Simulation summary

r2SCAN+rVV10 shifted to the HSE06 gap gives C4H10Cl3N2O2U (P-1) a 589 nm refractive index along an indicatrix axis inclined at 32° to a of 1.61, a principal index of refraction at λ = 589 nm with vibration direction 40° from c of 1.70 and a principal refractive index at 589 nm (25° from b) of 1.80.